DFT results

BaSr3Ca2 in #123 / r²SCAN / cohesion energy: 1.90 eV/atom / crystal density: 2.50 g/cm³
LiPuOTe in #129 / r²SCAN / cohesion energy: 4.72 eV/atom / crystal density: 8.02 g/cm³ / energy of formation including the spin-orbit interaction: -2.224 eV/atom
K3NpTi2Te6 in C2/m / r2SCAN+rVV10 / cohesion energy: 3.86 eV/atom / crystal density: 5.20 g/cm³ / energy of formation including the spin-orbit interaction: -1.129 eV/atom
Na2AgU2Se6 in #12 / r2SCAN+rVV10 / cohesion energy: 4.31 eV/atom / crystal density: 6.21 g/cm³ / energy of formation including the spin-orbit interaction: -1.260 eV/atom